Task: estimate the r²SCAN+rVV10 result for Ba6Pt2P in C2/m.
Answer: bulk modulus B_0 15 GPa